crystal, space group, method, result
tetragonal Hf2Au3, #129, r²SCAN, cell volume 187.2 Å³; number of atoms in the cell 10
tetragonal AgAlSiTe4, #82, r2SCAN+rVV10, cell volume (Z = 2) 424.9 Å³; volume per atom 30.35 Å³
rhombohedral Ti3W2Si2C7, #160, SevenNet-l3i5 (machine-learned potential), "cell volume (hexagonal axes, 42 atoms) 515.8 Å³"
cubic PrB6, #221, GGA-PBE, cell volume 71.26 Å³; number of formula units Z 1
BaCr3(P2O7)2, P21/c, r2SCAN+U, cell volume 567.2 Å³; number of atoms in the cell 44
monoclinic BaIn2O4, #11, SevenNet-0 (machine-learned potential), cell volume 229.1 Å³; number of atoms in the cell 14
triclinic Sn2Ge5C, #1, MACE-MPA-0 (machine-learned potential), cell volume (8 atoms) 181.2 Å³
rhombohedral CoAgSn6, #148, LDA, cell volume (hexagonal axes) 552.9 Å³; number of formula units Z 3
monoclinic PbSe2O6, #14, r²SCAN, cell volume (18 atoms) 291.1 Å³; volume per atom 16.17 Å³
tetragonal Cd2TeSe, #122, r2SCAN+rVV10, cell volume 502.1 Å³; number of formula units Z 4
orthorhombic Sr2MgP2, #36, HSE, cell volume (20 atoms) 536.8 Å³
Sc3Zn4Al2, C2/m, GGA-PBEsol, cell volume (18 atoms) 309.0 Å³